Computed values

We ran r2SCAN+rVV10 on LiGaBr3 (space group P21/m) and found that its energy above the ground-state hull is 0.0 meV per atom, its atomisation energy per atom is 3.05 eV atom⁻¹ and its mass density is 3.97 g/cm³. When Fr2PtI6 (space group Fm-3m) is calculated with r2SCAN+rVV10, the energy above the ground-state hull is 0.0 meV per atom, the mass density is 6.24 g/cm³ and the E_form (SOC) is -0.932 eV atom⁻¹. When Ac2NiSnO6 (space group P21/c) is calculated with r2SCAN+U, the energy above the ground-state hull is 0.0 meV per atom, the mass density is 8.95 g/cm³ and the E_form (SOC) is -2.773 eV atom⁻¹. When Na4Co7O14 (space group P-6) is calculated with r2SCAN+U, the energy above the ground-state hull is 0.0 meV per atom and the mass density is 4.59 g/cm³. We ran r2SCAN+U on LaMo2F11 (space group Ibam) and found that its energy above the ground-state hull is 8 meV per atom and its mass density is 4.26 g/cm³. When Cs2KSr2Cl7 (space group I4/mmm) is calculated with r2SCAN+rVV10, the energy above the ground-state hull is 84 meV per atom, the atomisation energy per atom is 3.85 eV atom⁻¹ and the mass density is 2.75 g/cm³. When Ag3OsI2F6 (space group C2/m) is calculated with r²SCAN, the energy above the ground-state hull is 0.0 meV per atom, the atomisation energy per atom is 3.39 eV atom⁻¹, the mass density is 5.89 g/cm³ and the E_form (SOC) is -1.345 eV atom⁻¹. We ran r²SCAN on Li2Ca2P6O18·8H2O (space group P-1) and found that its energy above the ground-state hull is 28 meV per atom, its atomisation energy per atom is 4.57 eV atom⁻¹ and its mass density is 2.25 g/cm³. We ran r²SCAN on Ca3GaN3 (space group P21/c) and found that its energy above the ground-state hull is 16 meV per atom, its atomisation energy per atom is 4.30 eV atom⁻¹ and its mass density is 3.71 g/cm³. When NaY(SeO3)2 (space group Pna21) is calculated with r²SCAN, the energy above the ground-state hull is 0.0 meV per atom, the atomisation energy per atom is 4.64 eV atom⁻¹ and the mass density is 4.13 g/cm³. In experiments on it, the density is 4.132 g/cm³ (single crystal, calculated from X-ray cell, X-ray diffraction). We ran r²SCAN on SmDy2ErN4 (space group P2/m) (remark: 4f levels left out) and found that its energy above the ground-state hull is 17 meV per atom and its mass density is 9.78 g/cm³. We ran r²SCAN on Au2ScO4 (space group C2/c) and found that its energy above the ground-state hull is 131 meV per atom, its atomisation energy per atom is 4.52 eV atom⁻¹, its mass density is 10.05 g/cm³ and its E_form (SOC) is -1.362 eV atom⁻¹.